Simulation summary

NbTeBr₃ (space group No. 13), neutral Nb-on-Te antisite (Nb_{Te}), 40 atoms per supercell
functional: TASK
total magnetic moment per cell: 1.001 μB
largest local magnetic moment (spin contribution): 0.949 μB